DFT results

## ZrTeSe [P63mc]
r²SCAN+rVV10 results
elastic shear modulus: 15.5 GPa
modulus of elasticity: 39.4 GPa
negative ratio of transverse to axial strain: 0.27
mass per unit volume: 5.69 g cm⁻³
bulk modulus of elasticity: 25.1 GPa
Ranganathan–Ostoja-Starzewski anisotropy index: 5.1

## Y6SiSe2S3 [C2/m]
r2SCAN results
elastic shear modulus: 52.7 GPa
modulus of elasticity: 131 GPa
negative ratio of transverse to axial strain: 0.24
mass per unit volume: 4.96 g cm⁻³
bulk modulus of elasticity: 85.4 GPa
Ranganathan–Ostoja-Starzewski anisotropy index: 0.94